With r2SCAN+rVV10, we obtain for ZnSb2 in P2_12_12_1, no. 19 a computed smallest direct gap of 0.18 eV.

With r2SCAN+rVV10, we obtain for Rb3Mo7S14F3 in P-1, no. 2 a B0 of 40 GPa.